PBE0 predicts that AlB2-type TaB2 in P6/mmm, No. 191 has a cell volume V (Z = 1) of 27.18 Å³.